Computed values

[HSE06 with spin–orbit coupling] SrGaAlS₄ (P4/nbm, no. 125), hole carriers: S at carrier concentration 1e+18 cm⁻³ and T = 600 K = 713 uV/K, S at carrier concentration 1e+19 cm⁻³ and T = 600 K = 515 uV/K, S at carrier concentration 1e+20 cm⁻³ and T = 600 K = 317 uV/K, S at carrier concentration 1e+21 cm⁻³ and T = 600 K = 126 uV/K
[HSE06 with spin–orbit coupling] Tl2PbZrSe4 (C2/c), holes: S at carrier concentration 1e+18 cm⁻³ and T = 600 K = 434 uV/K, S at carrier concentration 1e+19 cm⁻³ and T = 600 K = 241 uV/K, S at carrier concentration 1e+20 cm⁻³ and T = 600 K = 91 uV/K
[r2SCAN with spin–orbit coupling] SrIn₂P₂ (R-3m, no. 166), hole carriers (remark: The undoped crystal's own electrons and holes change the coefficient by 10 μV/K or more up to 10¹⁸ per cm³ at 900 K, and the second set's often at heavier doping and lower temperature too. Those values hang on the gap, and on giving electrons and holes the same relaxation time. r2SCAN usually makes a gap too narrow. HSE06 gives these bands a gap of 0.95 eV): S at carrier concentration 1e+18 cm⁻³ and T = 600 K = 426 uV/K, S at carrier concentration 1e+19 cm⁻³ and T = 600 K = 236 uV/K, S at carrier concentration 1e+20 cm⁻³ and T = 600 K = 88 uV/K
[HSE06 with spin–orbit coupling] Ba₂Cu₂ZrS₅ (C2/m, no. 12), hole carriers: S at carrier concentration 1e+18 cm⁻³ and T = 600 K = 619 uV/K, S at carrier concentration 1e+19 cm⁻³ and T = 600 K = 423 uV/K, S at carrier concentration 1e+20 cm⁻³ and T = 600 K = 243 uV/K, S at carrier concentration 1e+21 cm⁻³ and T = 600 K = 100 uV/K
[r2SCAN with spin–orbit coupling] Sr3CaPtO6 (R-3c), electrons: S at carrier concentration 1e+18 cm⁻³ and T = 600 K = -833 uV/K, S at carrier concentration 1e+19 cm⁻³ and T = 600 K = -635 uV/K, S at carrier concentration 1e+20 cm⁻³ and T = 600 K = -436 uV/K, S at carrier concentration 1e+21 cm⁻³ and T = 600 K = -237 uV/K
[r2SCAN with spin–orbit coupling] ordered Sn₀.₅Ge₀.₅Te (R3m, no. 160), hole carriers (remark: The undoped crystal's own electrons and holes change the coefficient by 10 μV/K or more up to 10¹⁹ per cm³ at 300 K, up to 10²⁰ at 600 K and up to 10²⁰ at 900 K, and the second set's often at heavier doping and lower temperature too. Those values, of which some even have their sign reversed, hang on the overlap, and on giving electrons and holes the same relaxation time. r2SCAN can close a real gap. HSE06 gives these bands a gap of 0.05 eV): S at carrier concentration 1e+18 cm⁻³ and T = 600 K = -83 uV/K, S at carrier concentration 1e+19 cm⁻³ and T = 600 K = -69 uV/K, S at carrier concentration 1e+20 cm⁻³ and T = 600 K = 56 uV/K, S at carrier concentration 1e+21 cm⁻³ and T = 600 K = 35 uV/K
[r2SCAN with spin–orbit coupling] KCd(CO₃)F (P-6c2, no. 188), electron carriers: S at carrier concentration 1e+18 cm⁻³ and T = 600 K = -508 uV/K, S at carrier concentration 1e+19 cm⁻³ and T = 600 K = -312 uV/K, S at carrier concentration 1e+20 cm⁻³ and T = 600 K = -136 uV/K
[HSE06 with spin–orbit coupling] SnNS (P2₁/c, no. 14), electron carriers: S at carrier concentration 1e+18 cm⁻³ and T = 600 K = -596 uV/K, S at carrier concentration 1e+19 cm⁻³ and T = 600 K = -398 uV/K, S at carrier concentration 1e+20 cm⁻³ and T = 600 K = -210 uV/K
[r2SCAN with spin–orbit coupling] Na₂SiO₃ (Cmc2₁, no. 36), hole carriers: S at carrier concentration 1e+18 cm⁻³ and T = 600 K = 839 uV/K, S at carrier concentration 1e+19 cm⁻³ and T = 600 K = 641 uV/K, S at carrier concentration 1e+20 cm⁻³ and T = 600 K = 442 uV/K, S at carrier concentration 1e+21 cm⁻³ and T = 600 K = 245 uV/K
[HSE06 with spin–orbit coupling] Ba₄PdO₆ (R-3c, no. 167), hole carriers: S at carrier concentration 1e+18 cm⁻³ and T = 600 K = 632 uV/K, S at carrier concentration 1e+19 cm⁻³ and T = 600 K = 434 uV/K, S at carrier concentration 1e+20 cm⁻³ and T = 600 K = 243 uV/K, S at carrier concentration 1e+21 cm⁻³ and T = 600 K = 100 uV/K
[r2SCAN with spin–orbit coupling] HoTe3 (Cmcm), electrons (remark: The undoped crystal's own electrons and holes change the coefficient by 10 μV/K or more up to 10²¹ per cm³ at 300 K, up to 10²¹ at 600 K and up to 10²¹ at 900 K, and the second set's often at heavier doping and lower temperature too. Those values hang on the overlap, and on giving electrons and holes the same relaxation time. r2SCAN can close a real gap): S at carrier concentration 1e+18 cm⁻³ and T = 600 K = -6 uV/K, S at carrier concentration 1e+19 cm⁻³ and T = 600 K = -6 uV/K, S at carrier concentration 1e+20 cm⁻³ and T = 600 K = -6 uV/K, S at carrier concentration 1e+21 cm⁻³ and T = 600 K = -4 uV/K
[HSE06 with spin–orbit coupling] weberite-type La₃TaO₇, electron carriers: S at carrier concentration 1e+18 cm⁻³ and T = 600 K = -693 uV/K, S at carrier concentration 1e+19 cm⁻³ and T = 600 K = -495 uV/K, S at carrier concentration 1e+20 cm⁻³ and T = 600 K = -298 uV/K, S at carrier concentration 1e+21 cm⁻³ and T = 600 K = -111 uV/K
[HSE06 with spin–orbit coupling] AgAsO₃ (R-3, no. 148), hole carriers: S at carrier concentration 1e+18 cm⁻³ and T = 600 K = 799 uV/K, S at carrier concentration 1e+19 cm⁻³ and T = 600 K = 600 uV/K, S at carrier concentration 1e+20 cm⁻³ and T = 600 K = 402 uV/K, S at carrier concentration 1e+21 cm⁻³ and T = 600 K = 206 uV/K
[r2SCAN with spin–orbit coupling] BaSr₅Te₆ (C2/m, no. 12), hole carriers: S at carrier concentration 1e+18 cm⁻³ and T = 600 K = 563 uV/K, S at carrier concentration 1e+19 cm⁻³ and T = 600 K = 366 uV/K, S at carrier concentration 1e+20 cm⁻³ and T = 600 K = 181 uV/K, S at carrier concentration 1e+21 cm⁻³ and T = 600 K = 59 uV/K
[HSE06 with spin–orbit coupling] 1T-PtS₂ (P-3m1, no. 164), hole carriers: S at carrier concentration 1e+18 cm⁻³ and T = 600 K = 678 uV/K, S at carrier concentration 1e+19 cm⁻³ and T = 600 K = 480 uV/K, S at carrier concentration 1e+20 cm⁻³ and T = 600 K = 283 uV/K, S at carrier concentration 1e+21 cm⁻³ and T = 600 K = 104 uV/K
[HSE06 with spin–orbit coupling] Bi3Te2S (P-3m1), holes: S at carrier concentration 1e+20 cm⁻³ and T = 600 K = 74 uV/K, S at carrier concentration 1e+21 cm⁻³ and T = 600 K = 19 uV/K